Simulation summary

PtNi$_{3}$Pd$_{8}$ [P1, triclinic] / DFT (r2SCAN) / cell volume V (12 atoms): 170.5 Å³
BeHg2ZnTe4 [P-4m2] / DFT-PBEsol / cell volume V (8 atoms): 234.9 Å³
AuCoSr$_{4}$ [P4/mmm, tetragonal] / MACE-MPA-0 (machine-learned potential) / cell volume V: 216.0 Å³ / number of atoms in the cell: 6 / volume per atom: 36.01 Å³
GaBNSb [Pmn2$_{1}$, orthorhombic] / DFT (r2SCAN) / cell volume V: 118.7 Å³ / number of formula units Z: 2 / volume per atom: 14.84 Å³
TiCu$_{2}$SeTe$_{2}$ [Cmc2$_{1}$, orthorhombic] / DFT (r2SCAN) / cell volume V: 518.0 Å³ / number of atoms in the cell: 24
PtK$_{2}$F$_{4}$Cl$_{2}$ [I4/mmm, tetragonal] / DFT (LDA) / cell volume V: 308.7 Å³ / number of atoms in the cell: 18
YInS3 [Pnma] / DFT (r2SCAN) / cell volume V: 442.6 Å³ / number of formula units Z: 4 / volume per atom: 22.13 Å³
In$_{5}$O$_{6}$HCl$_{4}$ [P2$_{1}$/m, monoclinic] / optB86b-vdW / cell volume V: 568.0 Å³ / number of atoms in the cell: 32
RhSrGe$_{3}$ [I4mm, tetragonal] / PET-OMat-S (machine-learned potential) / cell volume V (Z = 2): 206.4 Å³
Ca$_{6}$N$_{3}$H$_{2}$I [P$\bar{3}$m1, trigonal] / DFT (r2SCAN) / cell volume V: 218.4 Å³ / number of atoms in the cell: 12
scandium oxide bromide [P4/nmm, tetragonal] / DFT (r2SCAN) / cell volume V (Z = 2): 112.5 Å³
α-uranic oxide [P$\bar{3}$m1, trigonal] / DFT (r2SCAN) / cell volume V (Z = 1): 51.16 Å³